Computed values

monoclinic BiGaZrO5 (space group C2/c, #15), p-type carriers / r2SCAN + SOC / thermoelectric power at 600 K and a carrier density of 1e+18 cm⁻³: 633 uV/K / thermoelectric power at 600 K and a carrier density of 1e+19 cm⁻³: 436 uV/K / thermoelectric power at 600 K and a carrier density of 1e+20 cm⁻³: 249 uV/K / thermoelectric power at 600 K and a carrier density of 1e+21 cm⁻³: 116 uV/K
tetragonal ZrSnTe (space group P4/nmm, #129), p-type carriers / HSE06 + SOC / thermoelectric power at 600 K and a carrier density of 1e+18 cm⁻³: 16 uV/K / thermoelectric power at 600 K and a carrier density of 1e+19 cm⁻³: 18 uV/K / thermoelectric power at 600 K and a carrier density of 1e+20 cm⁻³: 29 uV/K / thermoelectric power at 600 K and a carrier density of 1e+21 cm⁻³: 52 uV/K
barylite-1O (BaBe2Si2O7), p-type carriers / r2SCAN + SOC (remark: The holes are so heavy that they may hop rather than move in bands, which the calculation assumes) / thermoelectric power at 600 K and a carrier density of 1e+18 cm⁻³: 835 uV/K / thermoelectric power at 600 K and a carrier density of 1e+19 cm⁻³: 637 uV/K / thermoelectric power at 600 K and a carrier density of 1e+20 cm⁻³: 438 uV/K / thermoelectric power at 600 K and a carrier density of 1e+21 cm⁻³: 243 uV/K
triclinic Zn(AsF6)2 (space group P-1, #2), conduction electrons / HSE06 + SOC / thermoelectric power at 600 K and a carrier density of 1e+18 cm⁻³: -547 uV/K / thermoelectric power at 600 K and a carrier density of 1e+19 cm⁻³: -350 uV/K / thermoelectric power at 600 K and a carrier density of 1e+20 cm⁻³: -167 uV/K / thermoelectric power at 600 K and a carrier density of 1e+21 cm⁻³: -45 uV/K
triclinic Zr2ON2 (space group P1, #1), conduction electrons / HSE06 + SOC / thermoelectric power at 600 K and a carrier density of 1e+18 cm⁻³: -533 uV/K / thermoelectric power at 600 K and a carrier density of 1e+19 cm⁻³: -336 uV/K / thermoelectric power at 600 K and a carrier density of 1e+20 cm⁻³: -155 uV/K / thermoelectric power at 600 K and a carrier density of 1e+21 cm⁻³: -35 uV/K
monoclinic Zn2Ge2AsP3 (space group C2, #5), conduction electrons / HSE06 + SOC / thermoelectric power at 600 K and a carrier density of 1e+18 cm⁻³: -636 uV/K / thermoelectric power at 600 K and a carrier density of 1e+19 cm⁻³: -438 uV/K / thermoelectric power at 600 K and a carrier density of 1e+20 cm⁻³: -250 uV/K / thermoelectric power at 600 K and a carrier density of 1e+21 cm⁻³: -105 uV/K
CsTaB2O6 (space group Pmn21), electrons / HSE06 + SOC / thermoelectric power at 600 K and a carrier density of 1e+18 cm⁻³: -586 uV/K / thermoelectric power at 600 K and a carrier density of 1e+19 cm⁻³: -390 uV/K / thermoelectric power at 600 K and a carrier density of 1e+20 cm⁻³: -211 uV/K / thermoelectric power at 600 K and a carrier density of 1e+21 cm⁻³: -76 uV/K
tetragonal NdZnAsO (space group P4/nmm, #129), p-type carriers / HSE06 / thermoelectric power at 600 K and a carrier density of 1e+18 cm⁻³: 656 uV/K / thermoelectric power at 600 K and a carrier density of 1e+19 cm⁻³: 458 uV/K / thermoelectric power at 600 K and a carrier density of 1e+20 cm⁻³: 263 uV/K / thermoelectric power at 600 K and a carrier density of 1e+21 cm⁻³: 85 uV/K
monoclinic NbOI3 (space group C2, #5), conduction electrons / HSE06 + SOC / thermoelectric power at 600 K and a carrier density of 1e+18 cm⁻³: -739 uV/K / thermoelectric power at 600 K and a carrier density of 1e+19 cm⁻³: -540 uV/K / thermoelectric power at 600 K and a carrier density of 1e+20 cm⁻³: -341 uV/K / thermoelectric power at 600 K and a carrier density of 1e+21 cm⁻³: -137 uV/K
monoclinic Ag4P2S7 (space group C2/c, #15), p-type carriers / r2SCAN + SOC / thermoelectric power at 600 K and a carrier density of 1e+18 cm⁻³: 679 uV/K / thermoelectric power at 600 K and a carrier density of 1e+19 cm⁻³: 481 uV/K / thermoelectric power at 600 K and a carrier density of 1e+20 cm⁻³: 283 uV/K / thermoelectric power at 600 K and a carrier density of 1e+21 cm⁻³: 95 uV/K
trigonal CaCd2As2 (space group P-3m1, #164), p-type carriers / HSE06 + SOC / thermoelectric power at 600 K and a carrier density of 1e+18 cm⁻³: 547 uV/K / thermoelectric power at 600 K and a carrier density of 1e+19 cm⁻³: 352 uV/K / thermoelectric power at 600 K and a carrier density of 1e+20 cm⁻³: 173 uV/K / thermoelectric power at 600 K and a carrier density of 1e+21 cm⁻³: 62 uV/K
cubic Cu2MoO4 (space group Fd-3m, #227), p-type carriers / HSE06 + SOC / thermoelectric power at 600 K and a carrier density of 1e+18 cm⁻³: 851 uV/K / thermoelectric power at 600 K and a carrier density of 1e+19 cm⁻³: 653 uV/K / thermoelectric power at 600 K and a carrier density of 1e+20 cm⁻³: 455 uV/K / thermoelectric power at 600 K and a carrier density of 1e+21 cm⁻³: 264 uV/K
orthorhombic K2AgNbS4 (space group Fddd, #70), conduction electrons / HSE06 + SOC / thermoelectric power at 600 K and a carrier density of 1e+18 cm⁻³: -747 uV/K / thermoelectric power at 600 K and a carrier density of 1e+19 cm⁻³: -548 uV/K / thermoelectric power at 600 K and a carrier density of 1e+20 cm⁻³: -350 uV/K / thermoelectric power at 600 K and a carrier density of 1e+21 cm⁻³: -150 uV/K
NiN2Se2 (space group C2/m), holes / HSE06 + SOC / thermoelectric power at 600 K and a carrier density of 1e+19 cm⁻³: 108 uV/K / thermoelectric power at 600 K and a carrier density of 1e+20 cm⁻³: 131 uV/K / thermoelectric power at 600 K and a carrier density of 1e+21 cm⁻³: 32 uV/K
tetragonal Cs2PdI2Br4 (space group I4/mmm, #139), conduction electrons / HSE06 + SOC / thermoelectric power at 600 K and a carrier density of 1e+18 cm⁻³: -555 uV/K / thermoelectric power at 600 K and a carrier density of 1e+19 cm⁻³: -360 uV/K / thermoelectric power at 600 K and a carrier density of 1e+20 cm⁻³: -184 uV/K / thermoelectric power at 600 K and a carrier density of 1e+21 cm⁻³: -49 uV/K
hexagonal CaAuSb (space group P63mc, #186), p-type carriers / r2SCAN + SOC (remark: The undoped crystal's own electrons and holes change the coefficient by 10 μV/K or more up to 10²⁰ per cm³ at 300 K, up to 10²⁰ at 600 K and up to 10²⁰ at 900 K, and the second set's often at heavier doping and lower temperature too. Those values, of which some even have their sign reversed, hang on the overlap, and on giving electrons and holes the same relaxation time. r2SCAN can close a real gap) / thermoelectric power at 600 K and a carrier density of 1e+18 cm⁻³: -12 uV/K / thermoelectric power at 600 K and a carrier density of 1e+19 cm⁻³: -7 uV/K / thermoelectric power at 600 K and a carrier density of 1e+20 cm⁻³: 23 uV/K